Calculated properties

| Crystal | Symmetry | Method | DOS at the Fermi level [per eV per atom] |
|---|---|---|---|
| BaMg9Au2 | I41/amd | DFT (r2SCAN) | 0.48 |
| Mg3AuZn8 | R3m | DFT (r2SCAN) | 0.24 |
| Pt2PdGe | Fmmm | DFT (r2SCAN) | 0.14 |
| BaLa2Ag3 | P4/mmm | DFT (r2SCAN) | 0.89 |
| CoRh2Ir | I-4m2 | DFT (r2SCAN) | 0.75 |
| NbGe | Cmcm | DFT (r2SCAN) | 0.41 |
| MgZrPd6 | P4/mmm | DFT (r2SCAN) | 0.65 |
| Zr3Ni2PdZn3 | P-62m | DFT (r2SCAN) | 0.64 |
| Li4Au5 | I4/mmm | DFT (r2SCAN) | 0.18 |
| BaPd2Au | R-3m | DFT (r2SCAN) | 0.28 |
| Hf2TaBi | P4/mmm | DFT (r2SCAN) | 0.61 |
| ScRh4Sn6 | I-42m | DFT (r2SCAN) | 0.47 |